Formula	Space group	Functional	Remark	Result
TlCu₃Se₂	C2/m, monoclinic	r2SCAN with spin–orbit coupling	The undoped crystal's own electrons and holes change the coefficient by 10 μV/K or more up to 10¹⁹ per cm³ at 300 K, up to 10²⁰ at 600 K and up to 10²⁰ at 900 K, and the second set's often at heavier doping and lower temperature too. Those values, of which some even have their sign reversed, hang on the gap, and on giving electrons and holes the same relaxation time. r2SCAN usually makes a gap too narrow. HSE06 gives these bands a gap of 0.62 eV	largest principal value of the undoped σ/τ tensor at 300 K 0.23 ×10¹⁸ per Ω m s; largest principal value of the undoped σ/τ tensor at 600 K 2.9 ×10¹⁸ per Ω m s; largest principal value of the undoped σ/τ tensor at 900 K 8.3 ×10¹⁸ per Ω m s; second-highest principal conductivity over scattering time at 300 K without doping 0.12 ×10¹⁸ per Ω m s; second-highest principal conductivity over scattering time at 600 K without doping 1.6 ×10¹⁸ per Ω m s; second-highest principal conductivity over scattering time at 900 K without doping 4.9 ×10¹⁸ per Ω m s
Hg₃V₂O₆	P2₁/c, monoclinic	HSE06 with spin-orbit coupling where it matters, averaged at 300 K, over all directions	-	average hole effective mass (HSE06) 0.86 m_e